Within r²SCAN, lanthanum(III) molybdate in P-42$_{1}$m (remark: signs depend on the cell's orientation) is found to have a d14 coefficient of 6.7 pC/N and a d36 coefficient of 0.1 pC/N.

Within r²SCAN+rVV10, orthorhombic Ag$_{2}$GeS$_{3}$(100)/tetragonal Pr$_{2}$O$_{2}$Te(101) is found to have a work per unit area to separate the interface into two free surfaces of 1.00 J m-2, a shortest film–substrate distance of 2.29 angstrom and a potential step due to the interface dipole of 2.39 eV.

Within PBEsol, CaTaN2 in R-3m is found to have a minimum optical phonon frequency ω$_{min}$ at the Γ point (imaginary modes negative) of 166.0 cm-1.

BiSb in R-3m was studied in HSE06, where its calculated E$_{g}$^SOC equals 0.00 eV.

Within linear response in r²SCAN, the magnesium zirconium nitride MgZr$_{4}$N$_{5}$ in I4/m is found to have an electron-phonon coupling strength of 0.50.

Within HSE06, Na3Mg2NpO6 in C2/m is found to have a calculated energy gap of 3.10 eV.

the magnesium cobalt ruthenium carbide MgCoRu$_{2}$C in P4/mmm was studied in r²SCAN, where its principal EFG component V$_{zz}$ at the C site equals 0.75 ×10²¹ V/m² and its η of the EFG at C equals 0.00.

Within r²SCAN, a neutral Pt-site vacancy in Mg-Y-Ir-Pt compound Mg$_{3}$Y$_{3}$IrPt$_{2}$ in P31m (27-atom cell, from the pure elements) is found to have a formation energy E$_{f}$ of 3.13 eV.

CaNiGeN in P4/nmm was studied in r²SCAN, where its Ni 3d PDOS per atom integrated over occupied states equals 8.9, its occupied Ni 3d band center relative to the Fermi level equals -2.17 eV, its Ge 4s PDOS per atom integrated over occupied states equals 1.4, its occupied Ge 4s band center relative to the Fermi level equals -9.31 eV, its Ge 4p PDOS per atom integrated over occupied states equals 2.6 and its occupied Ge 4p band center relative to the Fermi level equals -3.88 eV.

Within r²SCAN, the lanthanum nickel aluminum sulfide La$_{3}$NiAlS$_{7}$ in P6$_{3}$ is found to have a stiffness matrix element C$_{11}$ of 107 GPa, a stiffness matrix element C$_{12}$ of 35.0 GPa, a stiffness matrix element C$_{13}$ of 48.9 GPa, a stiffness matrix element C$_{33}$ of 62.5 GPa and a stiffness matrix element C$_{44}$ of 35.6 GPa.

WTiNb2O8 in Cm, No. 8 was studied in r²SCAN, where its E$_{form}$ equals -2.74 eV per atom.

Within r²SCAN, the vanadium tungsten aluminum carbide V$_{3}$WAl$_{2}$C$_{2}$ in P6$_{3}$/mmc is found to have a bulk modulus B$_{0}$ of 197 GPa.